Computed values

crystal	space group	case	functional	remark	result
Cl3 Er1 Y1	#12	-	r2SCAN+rVV10	-	average electron effective mass 1.30 m₀
Y3RhPtIn3Ge	P-6	-	r²SCAN	-	In 5s electron count per atom (filled states) 1.1; occupied In 5s band centre relative to EF -6.00 eV; In 5p electron count per atom (filled states) 2.2; occupied In 5p band centre relative to EF -2.82 eV; Ge 4s electron count per atom (filled states) 1.3; occupied Ge 4s band centre relative to EF -8.57 eV
CoPb2	I4/mcm	-	r²SCAN	-	shear elastic modulus 28 GPa; elastic modulus (E) 71 GPa
Cu1 Hf1 Pd2	#59	Ti_Hf center, 1 out of 8	SevenNet-l3i5 (machine-learned potential)	-	substitution energy E_sub 0.5 eV
Cs1 H4 N2 Rb1	#6	-	r2SCAN+rVV10	-	energy above the convex hull 7 meV atom⁻¹; E_coh per atom 3.00 eV atom⁻¹; theoretical density 3.27 g/cm³
In1 O3 Sc1	#194	-	r²SCAN	-	energy above the convex hull 89 meV atom⁻¹; E_coh per atom 5.75 eV atom⁻¹; theoretical density 5.39 g/cm³
S1 Se1 Sn4 Te2	#166	at a pressure of 1.5 GPa	PBEsol	-	lowest zone-center optical phonon frequency (negative if imaginary) 44.51 1/cm
Er1 La1 Te3	#63	-	r2SCAN+rVV10	-	atomic volume 33 Å^3/atom
YbBr2	Pnnm	-	r²SCAN	-	enthalpy of formation -2.2 eV atom⁻¹
Al1 In4 N4 Sb1	#160	(0001) biaxial strain, ε = -2%	LDA	-	DOS within ~0.2 eV of EF 0.166 states/eV per atom
Cu2 In1 Pt6	#136	-	r²SCAN	-	Im ε_inter at ħω = 3 eV 12; Im ε_inter at ħω = 5 eV 5.2
BaCoC2O6	R-3m	no spin	optB86b-vdW	doubtful: it includes the strain energy of another functional's geometry	ΔE vs. the FM-initialized calculation 602.1 meV per Co atom
Al1 Cd1 Sb1 Te1	#160	-	r2SCAN+rVV10	without LO-TO splitting	highest Γ-point phonon frequency 305 1/cm
orthorhombic BiInO3 (100) on cubic Ge (110)	-	-	r2SCAN+rVV10 with HSE06 band edges	-	valence-band offset (BiInO3 minus Ge) -2.45 eV
2H-MoSe2	P63/mmc	-	r²SCAN	-	root mean square displacement (RMSD) of selenium atoms along a single axis at 0 K 3.7 pm; root mean square displacement (RMSD) of selenium atoms along a single axis at 300 K 7.9 pm; root mean square displacement (RMSD) of molybdenum atoms along a single axis at 0 K 3.2 pm; root mean square displacement (RMSD) of molybdenum atoms along a single axis at 300 K 7.1 pm
Y3RhPt2AlSn2	Amm2	119Sn Mössbauer spectrum	r²SCAN	-	isomer shift (IS) at the Sn site relative to CaSnO3 or SnO2 1.71 mm/s; quadrupolar splitting for Sn 0.41 mm/s; electric field gradient Vzz at Sn -4.73 ×10²¹ V/m²; EFG asymmetry parameter η at the Sn site 0.54
Mo2 O6 V1	#136	-	r2SCAN+U	-	atomic volume 11 Å^3/atom
Ag1 Hf1 Pd1 Ti1	#99	-	r²SCAN	metallic, and in good metals electrons carry most of the heat	Pugh's ratio B/G 2.09; longitudinal sound velocity 4.51 km/s; transverse sound velocity 2.44 km/s; average sound speed v_avg 2.72 km/s; characteristic Debye temperature Θ 312 K; minimum lattice thermal conductivity 0.78 W/(m K)
antiperovskite Sr3PbO	#221	valence-band holes	HSE06+SOC	-	largest ratio of power factor to scattering time at 300 K 4.8 ×10¹⁰ W/(m K² s); largest ratio of power factor to scattering time at 600 K 9.5 ×10¹⁰ W/(m K² s); largest ratio of power factor to scattering time at 900 K 15 ×10¹⁰ W/(m K² s)
Bi3MoO7	C2	-	HSE06	-	magnitude of the largest Mo magnetic moment within atomic spheres 0.45 μB
AlSe (aluminum monoselenide)	#194	-	PBEsol, with HSE06's band energies	-	acoustic scattering fraction of the p-type resistivity ρac/ρ (nearest 5%) 5 %; momentum scattering time of holes 18 fs; mobility of holes in the c direction for tetragonal, trigonal or hexagonal symmetry 140 cm²/Vs; full-matrix-element hole mobility along the axis where it is largest 140 cm²/Vs; absolute value of the Seebeck coefficient S at p = 10¹⁸ cm⁻³ (p-type, same model) 470 uV/K; m*_DOS,h (HSE06 bands) 1.37 m₀
GaN covered by a-Ti0.9Sn0.1O1.71N0.19	-	-	r2SCAN with hybrid band edges	a learned potential made the glass; this method failed a lab check: barrier for electrons	ΔEc (Ti0.9Sn0.1O1.71N0.19 minus GaN) 0.298 eV
Ir1 Mo4 Ru1 Ta2	#47	-	vdW-DF3-opt1	-	enthalpy of formation -0.1 eV atom⁻¹
Rb2AgVCl6	P-3m1	bands: r2scan, kelvin: 600	r2SCAN+DMFT on the frontier bands at 600 K	-	instantaneous m_loc along one axis (DMFT, frontier bands) 2 μB